Within mBEEF, orthorhombic RuCu2Pt2Pd4 intermetallic (#44) (remark: another spin order may be lower) is found to have a total magnetic moment of 3.38 μB/formula unit.

trigonal AcH2I (#164) was studied in r²SCAN+rVV10, where its net magnetic moment equals 0.00 μB per formula unit.

Within hybrid DFT (HSE06), monoclinic gadolinium aluminum tantalum oxide (Gd3AlTa4O12) (#6) (remark: the magnetic order is undecided) is found to have a net magnetic moment of 7.0 μB per formula unit.

triclinic ruthenium phosphide (RuP3) (#2) was studied in hybrid DFT (HSE06), where its magnetic moment equals 0.00 μB/formula unit.